## Pd2Cu2Au [C2/m, #12]
r2SCAN meta-GGA results
L*: 81
a* coordinate in CIELAB color space: 1
color parameter b*: 5
chroma C*: 5

## Sr3Ag2Ge3 [Cmcm, #63]
r2SCAN meta-GGA results
L*: 73
a* coordinate in CIELAB color space: -3
color parameter b*: 3
chroma C*: 4

## Li6LaPd2 [P4/mmm]
r2SCAN meta-GGA results
L*: 81
a* coordinate in CIELAB color space: 3
color parameter b*: 6
chroma C*: 7

## SrCa5Bi6 [P2/m, #10]
r²SCAN+rVV10 results
L*: 74
a* coordinate in CIELAB color space: 2
color parameter b*: 18
chroma C*: 18